Computed values

According to r2SCAN+rVV10 with independent particles and HSE06's gap, where absorption reaches 1 per μm, RbKP₃ (#69) has an E(α = 1 μm⁻¹) of 1.68 eV.